Calculated properties

| crystal | symmetry | method | result |
|---|---|---|---|
| Na2Cr2PaS6 | C2/m | r2SCAN meta-GGA | mean Bader basin volume (Na) 9.5 Å³; mean Bader basin volume (Cr) 10.3 Å³; mean Bader basin volume (Pa) 18.6 Å³; mean Bader basin volume (S) 29.3 Å³ |
| Pbam PbZrO3(011) covered by P42/mnm SnO2(101) | - | r²SCAN+rVV10 with HSE06 band edges | valence offset (film less substrate) -1.27 eV; conduction offset (film less substrate) -1.95 eV |
| InCrFCl2 | P4/mmm | CHGNet 0.3.0 (machine-learned potential) | bulk modulus 33 GPa |
| Mn5PdS8 | F-43m | r2SCAN meta-GGA | reflectance (450 nm) 40 %; reflectance (550 nm) 31 %; reflectance (633 nm) 33 %; reflectance (650 nm) 31 % |
| NbCr2B4 | #71 | RPA@r²SCAN | energy of formation -0.56 eV per atom |
| Ge2Te3 | #2 | DD-r²SCANH with spin-orbit coupling | excess of the least direct gap over the band gap by DD-r2SCANH 0.20 eV |
| TlAgZnF6 | #163 | r²SCAN shifted to the HSE06 gap | refractive index at 589 nm (across c) 1.72; refractive index at 589 nm (along c) 1.68 |
| LiBaCrF6 | P21/c | r²SCAN+U | other spins edge below the valence band top 2.22 eV; other spins edge above the conduction band bottom 0.84 eV |